1. MoBe4Cd3Sn8P16 (I-4): r2SCAN unit cell volume (Z = 2) 1428 Å³